{"formula": "gallium zirconium nitride GaZr4N3", "sg": "P63/mmc", "xc": "r2SCAN meta-GGA", "conventional cell volume [Å³]": 225.1, "number of atoms in the cell": 16}
{"formula": "SiAs4Se8", "sg": "P-4", "xc": "r2SCAN+rVV10", "conventional cell volume [Å³]": 359.3, "number of atoms in the cell": 13}
{"formula": "ordered GaP0.2As0.8", "sg": "I-4", "xc": "GFN1-xTB (tight binding)", "conventional cell volume (20 atoms) [Å³]": 473.8, "volume per atom [Å³]": 23.69}
{"formula": "Hf3AlN", "sg": "Cmcm", "xc": "r2SCAN meta-GGA", "conventional cell volume (Z = 4) [Å³]": 330.6}
{"formula": "titanium vanadium carbide TiV2C", "sg": "Cmcm", "xc": "r2SCAN+SOC", "conventional cell volume [Å³]": 183.2, "number of formula units Z": 4}
{"formula": "MgHfNiZn", "sg": "F-43m", "xc": "HSE06 hybrid DFT", "conventional cell volume (16 atoms) [Å³]": 255.1}
{"formula": "Br3 Cl1 Cs2 I2 Sn1", "sg": "Fmm2", "xc": "r2SCAN meta-GGA", "conventional cell volume [Å³]": 1417, "number of formula units Z": 4}
{"formula": "Ge1 Mg3 O8 Zn3", "sg": "C2/m", "xc": "r2SCAN+D3(BJ)-ATM", "conventional cell volume (Z = 2) [Å³]": 298.7}
{"formula": "Ag6 Ge1 O8 S1", "sg": "I41/amd", "xc": "r2SCAN+rVV10", "conventional cell volume [Å³]": 873.6, "number of atoms in the cell": 64}
{"formula": "Sr2CaI6", "sg": "P42/mnm", "xc": "HSE06 hybrid DFT", "conventional cell volume (18 atoms) [Å³]": 851.8}
{"formula": "TaRu3 intermetallic", "sg": "P63/mmc", "xc": "HSE06 hybrid DFT", "conventional cell volume [Å³]": 114.6, "number of formula units Z": 2, "volume per atom [Å³]": 14.33}
{"formula": "NbRu2Al intermetallic", "sg": "Fm-3m", "xc": "vdW-DF-cx", "conventional cell volume (16 atoms) [Å³]": 233.1}
{"formula": "ordered IrSn0.5Ge0.5Te4", "sg": "P-1", "xc": "HSE06 hybrid DFT", "conventional cell volume (12 atoms) [Å³]": 323.5}
{"formula": "strontium magnesium copper silicide SrMgCu2Si2", "sg": "P-3m1", "xc": "r2SCAN+SOC", "conventional cell volume (6 atoms) [Å³]": 109.5, "volume per atom [Å³]": 18.25}
{"formula": "Nb3Al4 intermetallic", "sg": "Immm", "xc": "rMS-RPBEl", "conventional cell volume [Å³]": 233.2, "number of atoms in the cell": 14, "volume per atom [Å³]": 16.65}
{"formula": "ordered Sn0.25Si0.75O2", "sg": "C2", "xc": "DFT-LDA", "conventional cell volume [Å³]": 305.6, "number of atoms in the cell": 24}
{"formula": "ZrAgCuAl", "sg": "P4mm", "xc": "DFT (PBEsol)", "conventional cell volume (4 atoms) [Å³]": 64.54}
{"formula": "Ca1 Ru1 Sb2 Te6", "sg": "P-1", "xc": "r2SCAN meta-GGA", "conventional cell volume [Å³]": 330.8, "number of atoms in the cell": 10}
{"formula": "Al4 Ga1 La3 O14 Sn1", "sg": "C2", "xc": "DFT (PBEsol)", "conventional cell volume [Å³]": 585.9, "number of formula units Z": 2}
{"formula": "bismuth sulfide Bi2S", "sg": "P-3m1", "xc": "r2SCAN+rVV10", "conventional cell volume [Å³]": 1079, "number of atoms in the cell": 36, "volume per atom [Å³]": 29.96}
{"formula": "Hf2NbAl intermetallic", "sg": "Cmcm", "xc": "OFR2", "conventional cell volume (Z = 4) [Å³]": 304.0}
{"formula": "LaPt2Au10 intermetallic", "sg": "Fmmm", "xc": "r2SCAN meta-GGA", "conventional cell volume (52 atoms) [Å³]": 984.9}
{"formula": "Zr3Pb", "sg": "Cmcm", "xc": "SevenNet-0 (machine-learned potential)", "remark": "doubtful", "conventional cell volume [Å³]": 370.1, "number of atoms in the cell": 16, "volume per atom [Å³]": 23.13}
{"formula": "TaW2Mo5 intermetallic", "sg": "I4/mmm", "xc": "rMS-RPBEl", "conventional cell volume (Z = 2) [Å³]": 254.3}
{"formula": "Ag3Hg intermetallic", "sg": "P2/m", "xc": "r2SCAN meta-GGA", "conventional cell volume [Å³]": 439.9, "number of atoms in the cell": 24}
{"formula": "Hf2NbBi", "sg": "P4/mmm", "xc": "HISS", "conventional cell volume [Å³]": 85.12, "number of atoms in the cell": 4, "volume per atom [Å³]": 21.28}
{"formula": "Ag1 Al1 S4 Si1", "sg": "I-4", "xc": "r2SCAN meta-GGA", "conventional cell volume [Å³]": 309.7, "number of formula units Z": 2}
{"formula": "Mn2Hg5Ga intermetallic", "sg": "Pbam", "xc": "r2SCAN meta-GGA", "remark": "not the ground state", "conventional cell volume [Å³]": 343.1, "number of formula units Z": 2}
{"formula": "strontium yttrium selenide Sr5YSe6", "sg": "C2/m", "xc": "r2SCAN+rVV10", "conventional cell volume [Å³]": 692.4, "number of atoms in the cell": 24, "volume per atom [Å³]": 28.85}
{"formula": "spinel ZnGa2O4", "sg": "Fd-3m", "xc": "PET-OMAD-S (machine-learned potential)", "conventional cell volume (56 atoms) [Å³]": 581.2, "volume per atom [Å³]": 10.38}
{"formula": "Fe2Pd5 intermetallic", "sg": "C2/c", "xc": "MACE-MPA-0 (machine-learned potential)", "conventional cell volume [Å³]": 412.6, "number of formula units Z": 4}
{"formula": "Hf2Ta2CN2", "sg": "Imm2", "xc": "HISS", "conventional cell volume [Å³]": 175.7, "number of atoms in the cell": 14, "volume per atom [Å³]": 12.55}